{"formula": "BaTiO3(110) [P4mm]/CuInS2(110) [I-42d] junction", "xc": "r2SCAN+rVV10 with HSE06 band edges", "valence band offset of BaTiO3 with respect to CuInS2 [eV]": -2.31, "conduction band offset of BaTiO3 with respect to CuInS2 [eV]": -0.209}
{"formula": "YNi2Ge2", "sg": "#139", "xc": "r2SCAN meta-GGA", "percent change in lattice parameter a per 1% change in volume": 0.34, "axial strain εc (%) at a volume strain of 1%": 0.32}
{"formula": "alpha-zinc orthovanadate", "xc": "r2SCAN meta-GGA", "ion-clamped dielectric constant (r²SCAN)": 4.59}
{"formula": "InAl4PAs4", "sg": "#8", "case": "silicon replacing phosphorus, 1 in 5", "xc": "HSE06 hybrid DFT", "remark": "doubtful: it includes the strain energy of another functional's geometry", "substitution energy E_sub [eV]": 2.7}